DFT results

Within r2SCAN meta-GGA, Ti4Co7Ni (P2/m, #10) (under 20 GPa) is found to have a softest optical mode frequency at q = 0 (negative if unstable) of -50.46 1/cm.
MgY4Se7 (Cm, #8) was studied in GGA-PBEsol, where its lattice constant a equals 13.00 Å, its b-axis lattice constant equals 3.920 Å, its c equals 11.87 Å, its theoretical density equals 5.311 g cm⁻³, its nearest-neighbor distance averaged over all atoms equals 2.761 Å and its angle between the a and c axes of the conventional cell equals 105.4 °.